Simulation summary

r2SCAN+rVV10 gives I$\bar{4}$2d ZnGeAs$_{2}$(110)/F$\bar{4}$3m CdTe(110) a work of separation of 0.496 J/m², a shortest distance across of 2.57 Å and an interface dipole of 0.206 eV.

r2SCAN with HSE06 band edges predicts that V$_{O}$ in Nb1 O2 in P2$_{1}$/c (4e site at (0.12, 0.73, 0.4), most favorable growth conditions for the defect) (remark: further charges may be stable) has a formation energy with Fermi level at valence band top (charge +2) of 2.09 eV, a formation energy with Fermi level at valence band top (charge +1) of 1.55 eV and a formation energy with Fermi level at valence band top (charge 0) of 2.15 eV.

r2SCAN meta-GGA gives Ag3 Sn4 in C2/m a reflectance (450 nm) of 73 %, a reflectance (550 nm) of 79 %, a reflectance (633 nm) of 78 % and a reflectance (650 nm) of 79 %.

HSE06 hybrid DFT predicts that Si$_{B}$ in B1 O9 Tb3 W1 in P6$_{3}$ (remark: further charges may be stable; 4f levels left out) has a transition level above valence band (+1/-1) of 4.06 eV and a transition level below conduction band (+1/-1) of 0.80 eV.

r2SCAN+rVV10 predicts that the (010) surface of In1 N4 Nb1 Zn2 in Pmn2$_{1}$ has a surface energy of 1.12 J/m².

HSE06 hybrid DFT gives the (332) surface of Ba3 P2 in Ia$\bar{3}$ (terminated by Ba over Ba, a half-occupied layer of P, Ba2P2, Ba3 P2 (out of Ba5P2) and Ba, from the bulk band edges) a surface ionization energy of 2.92 eV.

r2SCAN meta-GGA gives Cd2 Cs1 F7 Li2 in Imm2 a hole mass (along a) of 0.76 m_e and a hole mass (along c) of 0.81 m_e.

AM05 gives Al2 Co1 Cu1 Ru2 Ti2 in P$\bar{4}$m2 (P$\bar{4}$m2 ordered phase, 67% dissimilar pairs) a density of states within about 0.4 eV of the Fermi level of 0.413 states/eV per atom.